tetragonal magnesium rhodium hydride Mg2RhH5 [P4/nmm] / DFT-r2SCAN (remark: has imaginary modes) / maximum phonon frequency: 2022 cm^-1
tetragonal lithium niobium tungsten oxide LiNbWO6 [P-421m] / DFT-r2SCAN / in-plane electron effective mass m*ab: 1.5 m0 / me* along c: 5.1 m0